DFT results

SevenNet-l3i5 (machine-learned potential) run on Co₂PtCu (space group P2/m) finished: volume of the unit cell = 50.02 Å³, number of atoms in the cell = 4
r2SCAN meta-GGA run on CdGeP₂ chalcopyrite finished: conventional cell volume = 359.5 Å³, number of atoms in the cell = 16
r2SCAN meta-GGA run on HgPb₃S₂Se₂ (space group Pmm2) finished: volume of the conventional unit cell (8 atoms) = 213.5 Å³
GAM run on Al₃MoRu₂ (space group P4/mmm) finished: cell volume = 83.93 Å³, number of formula units Z = 1
AM05 run on Ni₃B (space group Pnma) finished: unit cell volume = 145.1 Å³, number of formula units Z = 4, volume per atom = 9.070 Å³
r2SCAN meta-GGA run on Nb₅Cr₄Ru (space group P4/mmm) finished: cell volume V (Z = 1) = 150.5 Å³
rigid-ion Morse (force field) run on Mg₂SnGeO₆ (space group R3) finished: cell volume (hexagonal axes, 30 atoms) = 316.1 Å³
DFT (PBE) run on GeGa₂Te₄ (space group I-4m2) finished: unit cell volume = 399.9 Å³, number of atoms in the cell = 14, volume per atom = 28.57 Å³
SevenNet-l3i5 (machine-learned potential) run on BaIn₄O₇ (space group Pmmn) finished: volume of the conventional unit cell (Z = 2) = 403.7 Å³
HSE06 hybrid DFT run on Pd₃PtIn₄ (space group Pm) finished: unit cell volume (Z = 1) = 145.4 Å³, volume per atom = 18.17 Å³
DFT (PBEsol) run on IrSbS (space group P21/c) finished: conventional cell volume = 226.9 Å³, number of atoms in the cell = 12, volume per atom = 18.91 Å³
CHGNet 0.3.0 (machine-learned potential) run on fluorite-type NiSi₂ finished: volume of the conventional unit cell (12 atoms) = 157.1 Å³, volume per atom = 13.09 Å³